Computed values

ordered Zr0.5Ti0.5Au3 (space group C2/m) by r2SCAN => mean atoms-in-molecules (AIM) basin volume for Zr 12.9 Å3, mean atoms-in-molecules (AIM) basin volume for Ti 10.4 Å3, mean atoms-in-molecules (AIM) basin volume for Au 19.7 Å3
FeRuBa2O6 (space group Fm-3m), S substituting for O, substitution level 1/24 by r2SCAN (remark: not the ground state; doubtful) => substitution energy E_sub 3.55 eV
Ru2CoSc3 (space group Cmmm) by r2SCAN => shear modulus 60.4 GPa, Young's modulus 157 GPa, lateral contraction ratio ν 0.30, density 6.81 g/cm³, bulk modulus 130 GPa, universal anisotropy 0.35
Ta3Sc2MgN6 (space group C2/m) by r2SCAN => calculated E_gap with SO coupling 0.00 eV
ordered Y2Mg0.5Zn0.5Al (space group R-3m) by r2SCAN => average volume per atom 24.0 Å3/atom
SnMnCr2N (space group P4/mmm) by r2SCAN => magnitude of ms(Cr) with SOC 2.66 Bohr magnetons, magnitude of ms(Mn) with SOC 3.35 Bohr magnetons
HfGa2-type Al2Ti, T = 300 K by r2SCAN (remark: metallic, and in good metals electrons carry most of the heat; the lattice part leaves out scattering by electrons, so may be too high) => κe (Wiedemann–Franz, 300 K) 43 W/mK, a-axis lattice thermal conductivity 24 W/mK, LTC along the b-axis 24 W/mK, κph ∥ c 16 W/mK
PdRh6Ni (space group C2/m) by r2SCAN => Bader partial charge averaged over Ni sites 0.27 e, Bader partial charge averaged over Rh sites -0.03 e, Bader partial charge averaged over Pd sites -0.09 e
CaFe2P4O14 (space group P-1), T = 300 K by r2SCAN+U => frequency below which phonons contribute 50% of κL in 100 nm grains 89 cm⁻¹, frequency below which phonons contribute 90% of κL in 100 nm grains 294 cm⁻¹
YBa2TlS5 (space group Cmc21) by r2SCAN+rVV10 => ΔEf -1.90 eV per atom
AlCuAgCo (space group Pmmm) by MACE-MPA-0 (machine-learned potential) => min. optical phonon freq. at Γ (imag. as negative) 96.15 cm⁻¹
ordered MgTe0.5Se0.5 (space group Cm) by r2SCAN+rVV10 => dE_g/dP 85.8 meV/GPa, calculated slope of Eg versus the natural logarithm of volume -3.79 eV, calculated logarithmic volume derivative of the minimum direct bandgap -3.89 eV, bulk modulus 44.2 GPa